When orthorhombic In2GaS (Cmcm, #63) (-1% biaxial strain in the (010) plane) is calculated with HSE06 (remark: doubtful), the energy relative to the unstrained cell is 1.392 meV/atom.
When the 121Sb Mössbauer spectrum of Pd3SbAs (C2/m) is calculated with r2SCAN, the isomer shift against InSb (Sb) is -1.12 mm/s, the quadrupole coupling (Sb) is 3.16 mm/s, the field gradient Vzz (Sb) is -7.21 ×10²¹ V/m² and the field gradient's asymmetry (Sb) is 0.64.
We ran r2SCAN and r2SCAN+rVV10 on tetragonal Cu2CrSe4 (P-42m, #111) and found that its static permittivity is 10.
When tetragonal LaCu4 (I-4m2, #119) is calculated with r2SCAN (remark: metallic, and in good metals electrons carry most of the heat), the bulk over shear modulus is 3.11, the longitudinal sound speed is 4.14 km/s, the transverse sound speed is 1.96 km/s, the mean sound speed is 2.21 km/s, the Debye temperature is 258 K and the minimum lattice thermal conductivity is 0.69 W/(m K).
We ran r2SCAN on BeGeN2 (I-42d) (at 300 K) and found that its lattice thermal conductivity within one 100 nm grain (a) is 24 W/(m K), its lattice thermal conductivity within one 100 nm grain (b) is 24 W/(m K) and its lattice thermal conductivity within one 100 nm grain (c) is 28 W/(m K).
When monoclinic AgPdSn2F11 (C2/m, #12) is calculated with r2SCAN, the volume is 15 Å³ per atom.
When CrSiS3 (R-3) is calculated with r2SCAN with spin–orbit coupling, the magnetic anisotropy constant is 0.014 MJ/m³.
We ran HSE06 on monoclinic Ga2TeSe2 (Cc, #9) and found that its calculated band gap is 1.9 eV.
When tetragonal Ca2Au4ZnSi3 (P-4m2, #115) is calculated with r2SCAN, the absorption of a small sphere in water (400 to 700 nm) is 23 μm²/μm³ and the absorption of a small sphere in water (700 to 1350 nm) is 6.8 μm²/μm³.
When the Hf(0001)/LaYO3(100) interface is calculated with r2SCAN+rVV10 (remark: this method failed a lab check: work of separation), the work of separation is 2.11 J/m².
We ran HSE06 on orthorhombic BaCaO2 (Pnma, #62) and found that its electronic permittivity is 3.58, its refractive index is 1.89, its birefringence is 0.033, its reflectance below the gap is 0.095 and its electronic polarisability is 7.77 Å³ per formula unit.
When tetragonal La2GeMoO8 (I-4, #82) is calculated with r2SCAN, the refractive indices for light polarised (across c) is 2.085 and the refractive indices for light polarised (along c) is 2.039.
When rhombohedral NaTbSe2 (R-3m, #166) is calculated with r2SCAN, averaged at 300 K, over all directions, the mean hole mass is 0.77 mₑ.
We ran r2SCAN+rVV10 on monoclinic YbGeI4 (C2/m, #12) and found that its energy above hull is 26 meV/atom, its cohesive energy is 3.04 eV/atom, its density is 5.57 g/cm³ and its formation energy with spin-orbit coupling is -0.994 eV/atom.
We ran r2SCAN+rVV10 on the trigonal potassium trithiotellurite(01-11) surface (P-3, #147) and found that its surface energy is 0.3 J/m².
We ran r2SCAN+U+rVV10 shifted to the HSE06 gap on NiO2 (P63mc) and found that its refractive index at long wavelengths is 2.97, its electronic permittivity is 8.84, its refractive index at 589 nm is 3.36, its birefringence at long wavelengths is 0.660, its birefringence at 589 nm is 0.812 and its onset of direct absorption at 1 per μm is 2.78 eV.